DFT results

r2SCAN gives Ni5Ba2Ge4 (C2/m) a λ of 0.61, a percentage of the electron-phonon coupling constant λ from the three lowest branches of 36 %, a superconducting transition temperature of 1.6 K, an anisotropic T_c of 1.9 K, a McMillan T_c of 1.8 K and a T_c^AD of 1.9 K.

PBEsol + SOC gives Al2IrBa (Cmcm) a λ of 0.42, a percentage of the electron-phonon coupling constant λ from the three lowest branches of 24 %, a superconducting transition temperature of 0.35 K, an anisotropic T_c of 0.35 K, a McMillan T_c of 0.43 K and a T_c^AD of 0.43 K.

r2SCAN predicts that Zr5Ni4Al (P4/m) has a λ of 0.49, a percentage of the electron-phonon coupling constant λ from the three lowest branches of 32 %, a superconducting transition temperature of 0.77 K, an anisotropic T_c of 0.87 K, a McMillan T_c of 0.92 K and a T_c^AD of 0.94 K.

r2SCAN gives DyAl2 (Fd-3m) a λ of 0.49, a percentage of the electron-phonon coupling constant λ from the three lowest branches of 24 %, a SC transition temperature with 4f magnetism ignored of 1.3 K, a superconducting transition temperature from an anisotropic calculation without 4f moments of 1.5 K, a T_c (McMillan, no 4f moments) of 1.5 K and a critical temperature T_c from the Allen–Dynes formula with the 4f electrons treated as nonmagnetic of 1.6 K.

PBEsol + SOC predicts that YPt4Au (F-43m) has a λ of 0.73, a percentage of the electron-phonon coupling constant λ from the three lowest branches of 53 %, a superconducting transition temperature of 1.9 K, an anisotropic T_c of 2.0 K, a McMillan T_c of 2.2 K and a T_c^AD of 2.3 K.

In experiments on ZnY (Pm-3m), the superconducting temperature is 0.33 K. r2SCAN gives B2 ZnY (Pm-3m) a λ of 0.54, a percentage of the electron-phonon coupling constant λ from the three lowest branches of 54 %, a superconducting transition temperature of 1.4 K, an anisotropic T_c of 1.7 K, a McMillan T_c of 1.5 K and a T_c^AD of 1.6 K.

PBEsol + SOC gives Sc4Ir7Si6 (Im-3m) a λ of 0.32, a percentage of the electron-phonon coupling constant λ from the three lowest branches of 8 %, a superconducting transition temperature of 0.00 K, an anisotropic T_c of 0.00 K, an electronic specific heat coefficient γ including electron-phonon enhancement of 24 mJ/(K² mol of formula units) and a N_↑(E_F) + N_↓(E_F) of 0.45 per eV per atom.

PBEsol predicts that PdCo (Cmcm) has a spin-resolved e-ph coupling parameter λ (minority spin) of 0.73 and an electron–phonon transport coupling constant λ_tr for minority-spin carriers of 0.81.

PBEsol predicts that alpha-Co (P63/mmc) has a spin-resolved e-ph coupling parameter λ (minority spin) of 0.54 and an electron–phonon transport coupling constant λ_tr for minority-spin carriers of 0.58.